Computed values

formula	space group	method	colour CIELAB (L*)	colour CIELAB (a*)	colour CIELAB (b*)	colour CIELAB (C*)
monoclinic Ag4Ba3Sn2	C2/m, no. 12	r²SCAN	79	-1	25	25
Sr2Pd4GeSb3	P-4m2	r²SCAN	80	-3	35	35
TiIrAu	Cmcm	r²SCAN	80	-1	1	1
tetragonal Ga2Ta3	P4/mbm, no. 127	r²SCAN	75	1	2	2
Y3CoAl3Si2	P-62m	r²SCAN	76	1	0.00	1
monoclinic CoPtSe4	C2/m, no. 12	r²SCAN+rVV10	76	-2	-3	4
orthorhombic InPt2RhY3Zn2	Amm2, no. 38	r²SCAN	73	9	-4	10
ErCd	Pm-3m	r²SCAN	76	2	1	2
hexagonal La2Pd6Si3	P-62m, no. 189	r²SCAN	77	0.00	-2	2
CuSn4	I4/mmm	r²SCAN	95	-1	1	2
monoclinic Ge2Ni2Pd	Pm, no. 6	r²SCAN	78	1	6	6
ZrPdPtZn	F-43m	r²SCAN	67	8	-2	8
La5As4Te	Immm	r²SCAN+rVV10	64	2	0.00	2
rhombohedral In2MgPd4Y	R-3m, no. 166	r²SCAN	79	0.00	17	17
cubic Au3O12Pd4Y	Im-3, no. 204	r²SCAN	65	-7	4	8
tetragonal GeLa2Ni2Si	P4mm, no. 99	r²SCAN	74	1	5	5
Ru2GaP	P4/mmm	r²SCAN	75	-2	-8	8
MnRhPtGa	I-4m2	r²SCAN	81	-1	-1	2
orthorhombic Au5Ca2Zn4	Immm, no. 71	r²SCAN	85	1	5	6
tetragonal Au2Cu5Ge	I4/mmm, no. 139	r²SCAN	83	3	8	9
tetragonal Mo4Nb5Pd	P4/mmm, no. 123	r²SCAN	82	3	4	5
Rb3Ag2CdCl9	P-3m1	r²SCAN+rVV10	21	13	14	20